Ga1 Ni2 O4 (100) surface (No. 227) by BEEF-vdW, on RPBE's structures => adsorption energy ΔE_H calculated with the BEEF-vdW functional -1.17 eV